DFT results

crystal	space group	case	theory	remark	result	experimental value
NiCu2Li	P4/mmm	-	RPA@PBEsol	doubtful: it includes the strain energy of another functional's geometry	mixing energy relative to LiCu3 and LiNi3 in the Pm-3m structure 12.23 meV atom⁻¹	-
MoSeS	P-3m1	-	optB86b-vdW	-	enthalpy of formation -0.81 eV/atom	-
Na2LiIrBr6	R3	-	r2SCAN+rVV10	-	energy separation between the two highest valence bands 0.01 eV	-
melt-quenched amorphous Co4P	-	-	r2SCAN	a learned potential made the glass	vibrational specific heat (harmonic, T = 500 K) 0.449 J g⁻¹ K⁻¹; vibrational specific heat (harmonic, T = 600 K) 0.455 J g⁻¹ K⁻¹	-
GaB2N2As	Fmm2	-	rev-vdW-DF2	-	enthalpy of formation -0.33 eV/atom	-
Pd3RhSc4	P4/mmm	-	r2SCAN	-	intrinsic resistivity at 300 K 11.0 micro-ohm cm	-
ordered CuGa0.5Al0.5S2	I-42m	free holes	HSE06 + spin-orbit coupling	-	S at carrier concentration 1e+18 cm⁻³ and T = 600 K 662 uV/K; S at carrier concentration 1e+19 cm⁻³ and T = 600 K 465 uV/K; S at carrier concentration 1e+20 cm⁻³ and T = 600 K 273 uV/K; S at carrier concentration 1e+21 cm⁻³ and T = 600 K 125 uV/K	-
alpha-PbO2-type ZnF2	-	-	r2SCAN	-	K/μ 3.09; longitudinal speed of sound 5.58 km/s; transverse elastic wave velocity v_t 2.66 km/s; v_m 2.99 km/s; T_D 396 K; amorphous limit of the lattice thermal conductivity 1.2 W/(m K)	ZnF2 (rutile, P42/mnm): longitudinal speed of sound 5.737 km/s (298 K, Hill average of single-crystal constants, ultrasonic pulse), transverse speed of sound 2.82 km/s (296 K, isotropic Hill average from single-crystal elastic constants, ultrasonic pulse), Debye temperature 416.9 K (298 K, from elastic constants, Hill average of single-crystal constants)
Ni5CuTe8	F-43m	-	r2SCAN	-	Cu 3d electron count per atom (filled states) 9.7; barycentre of the filled part of the Cu 3d band referenced to the Fermi energy -3.26 eV; Ni 3d electron count per atom (filled states) 8.8; barycentre of the filled part of the Ni 3d band referenced to the Fermi energy -2.40 eV; Te 5s electron count per atom (filled states) 1.9; barycentre of the filled part of the Te 5s band referenced to the Fermi energy -11.97 eV	-
Ba3Sc2O5Se	P4/mmm	electrons	HSE06 + spin-orbit coupling	-	max. power factor/τ (T = 300 K) 4.2 ×10¹⁰ W/(m K² s); max. power factor/τ (T = 600 K) 14 ×10¹⁰ W/(m K² s); max. power factor/τ (T = 900 K) 26 ×10¹⁰ W/(m K² s)	-
HfZrO4	Pc	Al on Hf's site next to Al on Zr's site, an ordered alloy	HSE06	the host may rearrange around Al_Hf–Al_Zr(0); the host may rearrange around Al_Hf(+1); the host may rearrange around Al_Zr(+1)	binding energy of the complex (energy cost of separating the pair) for Fermi level at the host's own trapped hole's level 0.79 eV	-
EuLaSbTe	P4/mmm	-	r2SCANh	-	theoretical lowest direct bandgap 0.20 eV; crystal density 6.32 g/cm³; energy relative to the most stable decomposition products 32 meV atom⁻¹	-
cubic KCdF3	Pm-3m	on the lattice of RbCdF3	r2SCAN	-	optical transition energy (median) 14.03 eV	-
Ni2FePdO6	R3	at 300 K	r2SCAN+U	-	frequency at 50% cumulative lattice thermal conductivity 82 cm⁻¹; frequency at 90% cumulative lattice thermal conductivity 181 cm⁻¹	-
CaPbSe2	Cmmm	-	r2SCAN	-	atomic volume 28.0 Å3/atom	-
Fe2LaBa2O7	I4/mmm	-	HSE06	-	maximum magnitude of the atomic-sphere moment μ(Fe) 3.78 μ_B; maximum magnitude of the atomic-sphere moment μ(O) 0.14 μ_B	-
Co2MoNb2Ta	Fmm2	-	HSE06	-	electronic density of states near the Fermi level (within about 0.2 eV) 0.630 states/eV per atom	-
Cs2Mo3As3	P-6m2	(10-10) surface, ending in half a plane of Cs over Cs	r2SCAN+rVV10	-	work function Φ 1.50 eV	-
LaMnNi2	R-3m	-	r2SCAN	-	worst-axis resistivity scaling figure of merit ρ_0 × λ 28.1 ×10⁻¹⁶ Ω m²	-
Sr23O26	Pmmm	-	r2SCAN	the magnetic order is undecided	magnetization M 0.04 μ_B/atom	-
Ba8Pd2Cu	C2/m	-	r2SCAN+rVV10	-	plasma energy ħω_p 1.48 eV; root-mean-square Fermi velocity 2.62 ×10⁵ m/s; ρ_0λ product 62.7 ×10⁻¹⁶ Ω m²; minimum unscreened plasma frequency 1.33 eV; highest plasma frequency ω_p in any direction 1.66 eV; ρλ product along the best axis 51.5 ×10⁻¹⁶ Ω m²	-
GdLaO2Te	I4mm	-	r2SCAN	-	lanthanum electric field gradient (V_zz) 6.64 ×10²¹ V/m²; La-site field-gradient asymmetry parameter 0.00; La quadrupolar coupling constant C_Q (absolute value) 33.1 MHz; maximum lanthanum nuclear quadrupole resonance (NQR) frequency 7.09 MHz; gadolinium electric field gradient (V_zz) 17.9 ×10²¹ V/m²; Gd-site field-gradient asymmetry parameter 0.00	-
film of P-3m1 NiTe2(0001) on F-43m BeS(110)	-	-	r2SCAN+rVV10 with HSE06 band edges	this method failed a lab check: a barrier's change between two metals on one substrate	barrier height Φ_Bn 1.66 eV; barrier height Φ_Bp 2.42 eV	-
beta-AlNaO2	-	-	HSE06	-	theoretical band gap 5.68 eV	-